HSE06 with independent particles, at long wavelengths run on Cs₂MoS₄ (Pnma, orthorhombic), wavelength: 405 finished: long-wavelength refractive index (HSE06-IPA) = 2.21, zero-frequency IPA birefringence from the HSE06 band structure = 0.015